r2SCAN+rVV10 run on Na3Bi2MnSe6 (P-1) finished: n(Bi 6s) per atom summed over filled states = 2.0, occupied Bi 6s band center relative to the valence band maximum = -10.17 eV, n(Bi 6p) per atom summed over filled states = 2.3, n(Mn 3d) per atom summed over filled states = 5.3, occupied Mn 3d band center relative to the valence band maximum = -3.26 eV, n(Se 4p) per atom summed over filled states = 4.8
r2SCAN+rVV10 run on LiTl4Np3Te8 (R-3m) finished: n(Te 5s) per atom summed over filled states = 1.7, Te 5s-band center vs. E_F (occupied states) = -10.40 eV, n(Te 5p) per atom summed over filled states = 4.4, Te 5p-band center vs. E_F (occupied states) = -1.89 eV